With r2SCAN's bands with HSE06's correction to the gap (without spin-orbit coupling), we obtain for 8H-SiC (temperature: 300, carriers: holes, doping: 19) a calculated bandgap used in the calculation of 2.65 eV.